First-principles data

Mo2Ru3Al in Cmmm by r2SCAN => formation enthalpy -0.18 eV/atom
Lu$_{2}$Cu$_{2}$SrPbS$_{6}$ in Amm2 by r2SCAN+rVV10 => formation enthalpy -1.68 eV/atom
Tl3Tm2ScS6 in C2/m by r2SCAN => formation enthalpy -1.68 eV/atom
Hf2S4Br3Cl in P1 by r2SCAN (remark: doubtful: it includes the strain energy of another functional's geometry) => formation enthalpy -1.46 eV/atom